[r2SCAN+rVV10 with HSE06 band edges] P3121 Te(10-10) on R3m GeTe(11-20), fit 2: VBM of Te relative to GeTe = 0.0688 eV, CBM of Te relative to GeTe = -0.225 eV
[r2SCAN with HSE06's shift] amorphous Ta41Zr35Ti24 oxide (remark: a learned potential made the glass): computed band gap energy by the Tauc method = 4.313 eV, RI at 633 nm = 2.210
[r2SCAN] Ca2IrZn3Ga4 (P-4m2): intensity reflection coefficient at 450 nm = 51 %, intensity reflection coefficient at 550 nm = 61 %, intensity reflection coefficient at 633 nm = 69 %, intensity reflection coefficient at 650 nm = 70 %
[r2SCANh] SiC (P6222): computed Eg (direct) = 4.03 eV, theoretical density = 3.49 g/cm^3, energy relative to the most stable decomposition products = 650 meV/atom [lab value: SiC (3C, F-43m): smallest direct gap = 5.8 eV (X5v-X1c critical point transition, assigned with band calculation, reflectivity); SiC (alpha, P63mc): density = 3.15 g/cm³ (single crystal, whisker, from specific gravity)]